| compound | space group | theory | cell volume V [Å³] | number of formula units Z |
|---|---|---|---|---|
| Ba2Ag4SnGe3 | Amm2, no. 38 | HSE | 483.1 | 2 |